DFT results

Q: What does rSCAN give for orthorhombic ordered Zr1.5Ti0.5N [Amm2, #38] (remark: doubtful: it includes the strain energy of another functional's geometry)?
A: The Zr2N–Ti2N mixing energy (Pnnm endmembers as reference) is 35.80 meV per atom.